First-principles data

Formula	Symmetry	Functional	Result
AgRhS₂	P3m1, #156	r2SCAN	volume of the conventional unit cell 72.40 Å³; number of formula units Z 1
MgPd₃Ag₂	P3̄m1, #164	r2SCAN+rVV10	unit cell volume 94.03 Å³; number of atoms in the cell 6; volume per atom 15.67 Å³